Calculated properties

Formula  Space group  Method  DFT bandgap change ΔE<sub>g</sub> on going to the PbFCl-type phase [eV]  ΔV/V for the transformation to the PbFCl structure type [%]
cubic PdSnZr  F-43m, No. 216  the relaxation of a second structure type (r2SCAN+rVV10)  -0.56  -6.0